DFT results

formula & symmetry & functional & remark & result \\
\hline
BaSrGe$_4$P$_4$ & P2/m & LDA & - & unit cell volume 216.3 Å³; number of formula units Z 1 \\
HfNi$_6$Sb & P4/mmm & PET-OMat-S (machine-learned potential) & - & unit cell volume (Z = 1) 102.9 Å³ \\
AgAlSe2 & P63/mmc & r²SCAN & - & unit cell volume (Z = 2) 185.4 Å³ \\
NbMo & Cmmm & BLYP & - & volume of the conventional unit cell (Z = 2) 70.10 Å³ \\
Si$_3$Ge$_5$ & P-43m & PBEsol & - & unit cell volume 174.4 Å³; number of atoms in the cell 8 \\
D022 TiAl3 & I4/mmm & EAM (force field) & doubtful: it relaxed to a cell whose proportions differ from the given one's by over 8% & cell volume 136.6 Å³; number of formula units Z 2; volume per atom 17.08 Å³ \\
CdBrCl & P6$_3$mc & r2SCAN+rVV10 & - & unit cell volume 160.2 Å³; number of formula units Z 2; volume per atom 26.70 Å³ \\
geikielite (MgTiO3) & R-3 & WC & - & unit cell volume (hexagonal axes) 309.5 Å³; number of atoms in the cell 30 \\
Ga2CO & P-6m2 & PBEsol & - & cell volume V (Z = 1) 46.41 Å³ \\
La$_3$As$_2$Bi & P-3m1 & optB88-vdW & - & cell volume V 193.0 Å³; number of formula units Z 1 \\
GeBiSe$_3$ & P-31m & rVV10 & - & unit cell volume (Z = 2) 288.0 Å³; volume per atom 28.80 Å³ \\
Al$_2$Ga$_3$As$_5$ & Imm2 & HSE06 & - & volume of the unit cell 457.5 Å³; number of atoms in the cell 20 \\
Nb3Si5As & C2 & MS1 & - & conventional cell volume 265.5 Å³; number of atoms in the cell 18 \\
BaSnS2 & P21/c & r2SCAN+D3 & - & volume of the unit cell 461.9 Å³; number of formula units Z 4 \\
RbLaTiO$_4$ & P4/nmm & HSE06 & - & cell volume V 207.6 Å³; number of atoms in the cell 14; volume per atom 14.83 Å³ \\
Zr2FeAl3 & P63/mmc & PBEsol & not the ground state & unit cell volume 194.3 Å³; number of formula units Z 2 \\